crystal; symmetry; functional; remark; total spin moment [μB/formula unit]
Mo4 Nb5 Pd1; P4/mmm, tetragonal; rev-vdW-DF2; -; 0.00
Hf1 La1 Nb1 O6; Pna21, orthorhombic; HSE06; -; 0.00
LiInV2O7; C2; PBE+U; -; 0.00
NiAs-type PtBi; P63/mmc; PBEsol; -; 0.00
Ga1 U1 Zn1; P63/mmc, hexagonal; TM; another spin order may be lower; 2.58
ErNiC2; Amm2; HISS; other calculations of this phase find no net moment; 3.05
O3 Pb1 V1; P21/m, monoclinic; PBEsol+SOC; other calculations of this phase find no net moment; 1.00
Cs6 Gd1 Rb3 Te6; P1, triclinic; PBE; -; 7.00
Co5 Ir1 Ni4; P3m1, trigonal; r2SCAN; another spin order may be lower; 12.86
F3 Li1 V1; P6322, hexagonal; r2SCAN+U; -; 3.0
Hf2 Si4 Ta3; P21/c, monoclinic; r2SCAN; -; 0.00
Ba6 O1 S1 Si2; C2/m, monoclinic; r2SCAN+rVV10; -; 0.00
RbCaSb; P4/nmm; r2SCAN+rVV10; -; 0.00
C2 Hf3 Pb1; P63/mmc, hexagonal; r2SCAN; -; 0.00
Co1 K2 O3; Cmcm, orthorhombic; r2SCAN+U; -; 0.00
Fe3 Ir1 Si4 Y4; P-4m2, tetragonal; r2SCAN; -; 0.00